First-principles data

Zr4CoRu3Si4 (P-1) / r²SCAN / volume of the conventional unit cell: 189.8 Å³ / number of atoms in the cell: 12 / volume per atom: 15.82 Å³
cubic NaPtSb (F-43m) / PBEsol / volume of the unit cell (12 atoms): 257.8 Å³